First-principles data

We ran r2SCAN on rhombohedral Cd$_3$SnSF$_6$ (R3m) and found that its electronic part of the relative permittivity at the r²SCAN level is 4.05.
When monoclinic Mn$_2$CrO$_4$ (C2/c) is calculated with r2SCAN+U, the constant-volume specific heat (Cv, 298 K) is 0.583 J g⁻¹ K⁻¹.
We ran r2SCAN+rVV10 with HSE06 band edges on Ta$_3$Al$_2$C(100) [P4$_1$32] on magnesium antimonate (001) [P4$_2$/mnm] (remark: this method failed a lab check: a barrier's change between two metals on one substrate) and found that its φ$_{Bn}$ is 0.225 eV and its φ$_{Bp}$ is 3.05 eV.
When TbRu2CP (Cmcm, No. 63) is calculated with r2SCAN, the Bader partial charge averaged over Tb sites is 1.74 e, the Bader partial charge averaged over Ru sites is 0.01 e, the Bader partial charge averaged over C sites is -1.15 e and the Bader partial charge averaged over P sites is -0.60 e.
We ran r2SCAN on orthorhombic HfTa$_2$AlC$_4$ (Pmmm) and found that its electrical resistivity at 300 K is 22.4 micro-ohm cm.
We ran r2SCAN+SOC on orthorhombic FrLa$_2$F$_7$ (Cmmm) and found that its valence-band spin splitting Δ$_v$ is 0.00 meV, its valence-band spin-splitting coefficient α is 0.00 eV Å, its spin splitting Δ$_{CB}$ is 0.00 meV and its spin-splitting strength α in the conduction band is 0.00 eV Å.
We ran HSE06+SOC on conduction electrons in orthorhombic Na$_3$Ca$_2$TaO$_6$ (Fddd) and found that its peak relaxation-time-normalized power factor at room temperature with S at least 100 μV K⁻¹ in absolute value is 8.0 ×10¹⁰ W/(m K² s).
We ran r2SCAN on orthorhombic Ta$_3$Nb$_4$Pd (Pmmm) and found that its ε$_2$^inter(0.5 eV) is 147, its ε$_2$^inter(0.75 eV) is 92, its ε$_2$^inter(1 eV) is 56, its ε$_2$^inter(1.25 eV) is 35, its ε$_2$^inter(1.5 eV) is 30 and its ε$_2$^inter(2 eV) is 22.
We ran Stillinger-Weber (force field) on hexagonal HgZnSSe (P6$_3$mc) and found that its lowest zone-center optical phonon frequency (negative if imaginary) is 40.18 cm^-1.
When La-site Mg (Mg$_\text{La}$) in monoclinic La$_4$Al$_2$O$_9$ (P2$_1$/c) (crystallographic site 4e, x/a = 0.47, y/b = 0.58, z/c = 0.19) is calculated with r2SCAN with HSE06 band edges, the spectral width of the emission at room temperature (e⁻ capture, initial q = 0) is 0.75 eV.
We ran r2SCAN on rhombohedral In$_2$Ga$_4$AlAs$_7$ (R3m) and found that its directional harmonic mean hole mass ⟨1/m$_h$*⟩⁻¹ is 0.114 m0.
We ran r2SCAN on monoclinic K$_2$Tl$_3$NpO$_6$ (C2/m) and found that its computed minimum vertical band gap in the presence of SOC is 0.74 eV.
We ran r2SCAN+U on rhombohedral BaMo$_2$(PO$_4$)$_3$ (R$\bar{3}$c) and found that its distance between the nearest phosphorus and oxygen atoms is 1.53 Å, its distance between the nearest molybdenum and oxygen atoms is 2.05 Å and its distance between the nearest barium and oxygen atoms is 2.76 Å.
We ran r2SCAN+rVV10 with HSE06 band edges on the interface between zirconium(0001) and Sr-ended strontium zirconate (101) and found that its φ$_{Bn}$ is 0.824 eV.
We ran r2SCAN on orthorhombic La$_2$CoB$_{10}$ (Pbam) and found that its lanthanum 5d occupation number per atom is 1.8, its centroid of the occupied La 5d PDOS (E$_F$ = 0) is -4.25 eV, its lanthanum 4f occupation number per atom is 0.2, its centroid of the occupied La 4f PDOS (E$_F$ = 0) is -2.53 eV, its cobalt 3d occupation number per atom is 7.7 and its centroid of the occupied Co 3d PDOS (E$_F$ = 0) is -2.25 eV.
When rhombohedral CaAg$_2$Au$_4$Ga (R$\bar{3}$m) is calculated with r2SCAN, the volume per atom is 18.6 Å3/atom.
We ran r2SCAN on monoclinic LiPm$_2$IrO$_6$ (P2$_1$/c) and found that its electron band mass is 5.00 m0.
When Cs2AgIrCl6 (Fm-3m, No. 225) is calculated with SevenNet-l3i5 (machine-learned potential), the v$_L$ (polycrystal) is 2.987 km/s, the shear sound speed (polycrystalline) is 1.408 km/s and the θ$_D$ from the mean sound velocity is 155.7 K.
We ran HSE06+SOC on valence-band holes in hexagonal HfAuGa (P$\bar{6}$m2) and found that its maximum PF/τ at room temperature is 0.019 ×10¹⁰ W/(m K² s), its maximum PF/τ at 600 K is 0.17 ×10¹⁰ W/(m K² s) and its maximum PF/τ at 900 K is 0.38 ×10¹⁰ W/(m K² s).
When tetragonal LaZnGeF (P4/nmm) is calculated with r2SCAN, the electronic density of states at the Fermi level N(E$_F$) is 0.071 per eV per atom.
When tetragonal La$_6$ZnGaIn$_4$ (I4/mmm) is calculated with BEEF-vdW, the density of states within about 0.4 eV of the Fermi energy is 0.854 states/eV per atom and the energy relative to the composition-weighted average of La$_3$ZnIn$_2$ and La$_3$GaIn$_2$ in their P4/mmm forms is -5.484 meV atom⁻¹.
We ran r2SCAN on Na3AlP3O9N (P213) and found that its r2SCAN band gap without spin-orbit coupling is 5.87 eV.
When monoclinic Sr$_4$CrMoO$_8$ (C2/m) (absolute temperature 300 K) is calculated with r2SCAN+U, the phonon thermal conductivity along the a axis is 5.9 W m⁻¹ K⁻¹, the lattice thermal conductivity along the b axis is 5.0 W m⁻¹ K⁻¹ and the κ$_{lat}$ (c axis) is 5.8 W m⁻¹ K⁻¹.
We ran r2SCAN on orthorhombic La$_2$Zn$_2$In (Cmmm) and found that its computed E$_g$ is 0.00 eV.